Computed values

According to HSE06, ZrSi<sub>2</sub>C<sub>3</sub> (Imm2, #44) has a unit cell volume of 144.8 Å³ and a number of atoms in the cell of 12.
According to HSE06, YSn<sub>3</sub> (P4/mmm, #123) has a volume of the conventional unit cell (Z = 1) of 103.1 Å³ and a volume per atom of 25.76 Å³.
At the PET-OMat-S (machine-learned potential) level, In<sub>3</sub>NSb<sub>2</sub> (I-4m2, #119) shows a cell volume of 339.9 Å³ and a number of atoms in the cell of 12.
According to PW91, ZrHf2SiO8 (Pmmm) has a volume of the conventional unit cell of 140.9 Å³ and a number of atoms in the cell of 12.
At the PBE level, Zr<sub>2</sub>CSi (Pmmn, #59) shows a unit cell volume (8 atoms) of 130.2 Å³.
According to HSE06+D3, Sb<sub>2</sub>SiSe<sub>5</sub> (P2<sub>1</sub>/c, #14) has a volume of the unit cell (Z = 8) of 1685 Å³.
According to LDA, WMoS<sub>4</sub> (Pm, #6) has a conventional cell volume (6 atoms) of 101.7 Å³ and a volume per atom of 16.96 Å³.
At the PET-OMat-S (machine-learned potential) level, Mn<sub>2</sub>SnS<sub>4</sub> (Cmmm, #65) shows a cell volume V of 282.1 Å³, a number of formula units Z of 2 and a volume per atom of 20.15 Å³.
According to r2SCAN, TaCrSi (Pnma) has a unit cell volume of 172.8 Å³ and a number of atoms in the cell of 12.
At the r2SCAN level, Ni<sub>3</sub>Sb (P6<sub>3</sub>/mmc, #194) shows a volume of the unit cell of 100.5 Å³ and a number of atoms in the cell of 8.
According to PET-OMAD-S (machine-learned potential), Ta<sub>3</sub>C<sub>2</sub>P (R32, #155) has a volume of the conventional unit cell (hexagonal axes, 18 atoms) of 231.1 Å³ and a volume per atom of 12.84 Å³.
At the HSE06 level, MgLa<sub>2</sub> (Cmcm, #63) shows a unit cell volume (Z = 4) of 412.9 Å³.
According to MACE-MPA-0 (machine-learned potential), MgCdZn<sub>2</sub>Se<sub>2</sub>S<sub>2</sub> (Cm, #8) has a conventional cell volume of 775.4 Å³, a number of formula units Z of 4 and a volume per atom of 24.23 Å³.
At the PBE+D3(BJ) level, Pt<sub>3</sub>SSe<sub>5</sub> (R3, #146) shows a volume of the conventional unit cell (hexagonal axes) of 524.1 Å³ and a number of atoms in the cell of 27.
At the Hartree-Fock level, MgZnS<sub>2</sub> (Pmc2<sub>1</sub>, #26) shows a unit cell volume (8 atoms) of 180.6 Å³.
At the EAM (force field) level, CoFe (Cmme, #67) shows a volume of the unit cell (Z = 4) of 90.97 Å³.
According to PET-OMat (a learned potential that was trained on PBE), at its own relaxed structure and not DFT's, zincblende BP (F-43m, #216) has a conventional cell volume of 93.92 Å³ and a number of formula units Z of 4.
At the PBE level, AuVC<sub>2</sub>O<sub>6</sub> (R-3, #148) shows a volume of the unit cell (hexagonal axes, 30 atoms) of 339.6 Å³.
At the r2SCAN+SOC level, BaAg<sub>2</sub>Sn<sub>2</sub> (Fmmm, #69) shows a cell volume V of 540.1 Å³ and a number of atoms in the cell of 20.
According to SCAN+rVV10, CSi3 (Cmcm) has a cell volume V of 236.1 Å³ and a number of atoms in the cell of 16.
According to HSE06, CaNbO<sub>4</sub> (P-1, #2) has a volume of the conventional unit cell (Z = 2) of 169.3 Å³ and a volume per atom of 14.11 Å³.
At the BEEF-vdW level, KPH (P1, #1) shows a volume of the conventional unit cell (6 atoms) of 161.1 Å³.
At the r2SCAN+rVV10 level, CuHfTaTe5 (R3m) shows a cell volume (hexagonal axes, Z = 3) of 659.8 Å³.
According to r2SCAN, LaPo (Fm-3m, #225) (remark: doubtful) has a cell volume V (8 atoms) of 293.7 Å³ and a volume per atom of 36.72 Å³.